Within DFT-r2SCAN, Tl3FeS4 (C2) is found to have a formation energy from the elements of -0.39 eV per atom.
Within DFT-r2SCAN, Zn2Ni9Mn (P4/mmm) is found to have a formation energy from the elements of -0.13 eV per atom.
A nanosheet of Ti2Hf2Se5Te3 (Pm) (1-layer-thick film) was studied in SevenNet-l3i5 (machine-learned potential) (remark: doubtful: it includes the strain energy of another functional's geometry), where its formation energy from the elements equals -1.06 eV per atom.
CoTl3K3O8 (R-3m) was studied in DFT-r2SCAN, where its formation energy from the elements equals -1.12 eV per atom.
Within SCAN, MoGe2 (P6_222) is found to have a formation energy from the elements of -0.13 eV per atom.
Y3Mg2CaTe3Se3 (Cm) was studied in MACE-MPA-0 (machine-learned potential), where its formation energy from the elements equals -1.38 eV per atom.
Hg3Mg2OTe4 (R3m) was studied in SCAN (remark: doubtful: it includes the strain energy of another functional's geometry), where its formation energy from the elements equals -0.39 eV per atom.
Within DFT-r2SCAN, IrRh2Ni (P4mm) is found to have a formation energy from the elements of 0.02 eV per atom.
Within DFT-PBEsol, CoFe2Rh6Zr3 (C2/m) (remark: not the ground state) is found to have a formation energy from the elements of -0.49 eV per atom.
Within r2SCAN+rVV10, C18H22N4O6 (P-1) is found to have a formation energy from the elements of -0.34 eV per atom.
Within DFT-r2SCAN, TiHfN2 (I4_1/amd) is found to have a formation energy from the elements of -1.89 eV per atom.
Within DFT (LDA), SrAuGe2 (Cmcm) (remark: doubtful: it includes the strain energy of another functional's geometry) is found to have a formation energy from the elements of -0.58 eV per atom.
Within BEEF-vdW, Tl2SnS3 (C2/m) is found to have a formation energy from the elements of -0.45 eV per atom.
Within DFT-r2SCAN, BaAlP2O8 (P-3m1) is found to have a formation energy from the elements of -2.74 eV per atom.
Pt3Ag (P-6m2) was studied in PET-MAD-S 1.6 (machine-learned potential), where its formation energy from the elements equals 0.00 eV per atom.
Within DFT-r2SCAN, Ba2Au4ZnGe3 (P-4m2) is found to have a formation energy from the elements of -0.55 eV per atom.